Simulation summary

Al on Ge's site in Ge3Si13 (P1) (site 1a at 0.5 0.82 0.06, in the growth that favours it most) was studied in r2SCAN with HSE06 band edges, where its formation energy with Fermi level at valence band top (charge 0) equals 1.09 eV and its formation energy with Fermi level at valence band top (charge -1) equals 1.12 eV.
Within r2SCAN+U, Sr$_3$Fe$_2$IrO$_9$ (P$\bar{3}$m1, no. 164) is found to have a mean Bader basin volume (Sr) of 15.9 Å³, a mean Bader basin volume (Fe) of 7.2 Å³, a mean Bader basin volume (Ir) of 10.2 Å³ and a mean Bader basin volume (O) of 12.4 Å³.
Within r2SCAN, Y2Pd2Ga3 (C2/m) is found to have a states at the Fermi level per eV per atom of its element (Y 4d) of 0.77, a states at the Fermi level per eV per atom of its element (Pd 4d) of 0.18, a states at the Fermi level per eV per atom of its element (Ga 4s) of 0.041 and a states at the Fermi level per eV per atom of its element (Ga 4p) of 0.37.
Na$_2$TlIrCl$_8$ (P2/m, no. 10) was studied in r2SCAN+rVV10, where its distance to the next valence band equals 0.18 eV.
Within HSE06, Li$_3$MoCl$_6$ (P$\bar{3}$1c, no. 163) is found to have a sizes of the largest moments within atomic spheres (Mo) of 2.11 μB.
VNi7 (Fm-3m) was studied in r2SCAN, where its permittivity at 633 nm (ε1) equals -18 and its permittivity at 633 nm (ε2) equals 29.
Within PBE0, $\mathrm{N_{O}}$-$\mathrm{H_{i}}$ in α-Al$_2$O$_3$ (R$\bar{3}$c, no. 167) is found to have a transition level above valence band (+2/+1) of 1.20 eV, a transition level above valence band (+1/0) of 1.36 eV and a transition level above valence band (0/-2) of 7.26 eV.
Within r2SCAN, Ba8Ag2In3 (Cmmm) is found to have a magnetic moment of 0.1 μB/atom.
Within r2SCAN+rVV10 with HSE06 band edges, Se vacancy in K2AgAs3Se6 (P21/c) (site 4e at 0.09 0.22 0.06) (remark: further charges may be stable) is found to have a transition level above valence band (+1/0) of 0.69 eV and a transition level below conduction band (+1/0) of 1.45 eV.
Within HSE06, Na$_2$LiAgCl$_4$ (Imma, no. 74) is found to have a calculated band gap of 4.6 eV.
Cu2HgGeTeSe3 (Cm) was studied in r2SCAN+rVV10, where its absorption of a small sphere in water (400 to 700 nm) equals 10 μm²/μm³ and its absorption of a small sphere in water (700 to 1350 nm) equals 4.0 μm²/μm³.
Within HSE06, the $\mathrm{V_{N}}$ defect in Al$_7$BN$_8$ (Cm, no. 8) (site 2a at 0.42 0 0.67) is found to have an emission width at 300 K (electron capture at charge +2) of 0.69 eV.